Computed values

| formula | symmetry | theory | computed least direct gap [eV] | computed band gap with spin-orbit coupling [eV] |
|---|---|---|---|---|
| triclinic C<sub>8</sub>H<sub>11</sub>N<sub>4</sub>NaO<sub>8</sub> | P-1, triclinic | DFT-HSE06 | 3.98 | 3.89 |